Computed values

rhombohedral Mg4MnNb3N8 [R-3m, No. 166] | DFT-r2SCAN | ΔE_hull 77 meV atom⁻¹ | E_coh per atom 5.35 eV atom⁻¹ | total density of states (TDOS) at EF 0.35 per eV per atom | γ_bare 13.1 mJ/(mol K²) | calculated density 5.44 g/cm^3